DFT results

With DFT (PBEsol), we obtain for CdZn4SeTe4 [Cm] (remark: doubtful: it relaxed to a cell whose proportions differ from the given one's by over 8%) an electron effective mass of 0.08 m_e.
With DFT (PBEsol), we obtain for AlPSeTe₃ [P1] (remark: doubtful: the gap is so narrow that the bands may be inverted) an electron effective mass of 0.50 m_e.
Calculations on Ag₂Br₂Cl₃Cs₃ [I4/mmm] with mTASK yield an electron effective mass of 0.40 m_e.
With DFT (r2SCAN), we obtain for Ca₃O₆Se [P2₁/c] an electron effective mass of 1.10 m_e.